Y4COS2 in No. 10; r2SCAN; electric field gradient Vzz at C -0.20 ×10²¹ V/m²; quadrupole asymmetry parameter for carbon 0.62; electric field gradient Vzz at O 0.90 ×10²¹ V/m²; quadrupole asymmetry parameter for oxygen 0.61; O NQCC (absolute value) 0.555 MHz; highest pure quadrupole resonance frequency of oxygen 0.157 MHz
C11H20N2O in No. 4; r²SCAN+rVV10; electric field gradient Vzz at O -14.5 ×10²¹ V/m²; quadrupole asymmetry parameter for oxygen 0.33; O NQCC (absolute value) 9.00 MHz; highest pure quadrupole resonance frequency of oxygen 2.64 MHz
AlPdRuSc in No. 47; r2SCAN; electric field gradient Vzz at Sc -1.93 ×10²¹ V/m²; quadrupole asymmetry parameter for scandium 0.44; Sc NQCC (absolute value) 10.3 MHz; highest pure quadrupole resonance frequency of scandium 2.16 MHz; electric field gradient Vzz at Ru 7.59 ×10²¹ V/m²; quadrupole asymmetry parameter for ruthenium 0.27
Rh2PdZn4 in I4/mmm; r2SCAN; electric field gradient Vzz at Zn 7.89 ×10²¹ V/m²; quadrupole asymmetry parameter for zinc 0.28; Zn NQCC (absolute value) 23.3 MHz; highest pure quadrupole resonance frequency of zinc 6.88 MHz
MgAg2Ga3 in Cmmm; r2SCAN; electric field gradient Vzz at Mg -0.77 ×10²¹ V/m²; quadrupole asymmetry parameter for magnesium 0.41; Mg NQCC (absolute value) 3.73 MHz; highest pure quadrupole resonance frequency of magnesium 1.08 MHz; electric field gradient Vzz at Ag 4.10 ×10²¹ V/m²; quadrupole asymmetry parameter for silver 0.58
Ca3FeScSi3O12 in Ia-3; r²SCAN+U; electric field gradient Vzz at Ca -3.39 ×10²¹ V/m²; quadrupole asymmetry parameter for calcium 0.34; Ca NQCC (absolute value) 3.34 MHz; highest pure quadrupole resonance frequency of calcium 0.707 MHz; electric field gradient Vzz at Fe 2.76 ×10²¹ V/m²; quadrupole asymmetry parameter for iron 0.00
NaEuFeH6 in F-43m; r2SCAN; electric field gradient Vzz at Na 0.198 ×10²¹ V/m²; quadrupole asymmetry parameter for sodium 0.00; Na NQCC (absolute value) 0.499 MHz; highest pure quadrupole resonance frequency of sodium 0.250 MHz; electric field gradient Vzz at Eu 4.89 ×10²¹ V/m²; quadrupole asymmetry parameter for europium 0.00
In5Bi in R32; r2SCAN; electric field gradient Vzz at Bi -24.4 ×10²¹ V/m²; quadrupole asymmetry parameter for bismuth 0.00; Bi NQCC (absolute value) 249 MHz; highest pure quadrupole resonance frequency of bismuth 41.5 MHz